[LDA+U] La2Mn2O3Te2 (I4/mmm), (100)-plane biaxial strain: -2.4%: calculated Eg (direct) = 1.357 eV